{"formula": "As2Te2S", "sg": "R-3m", "xc": "r²SCAN+rVV10", "electron effective mass in the ab plane [m_0]": 0.11, "electron m* (∥ c) [m_0]": 0.33}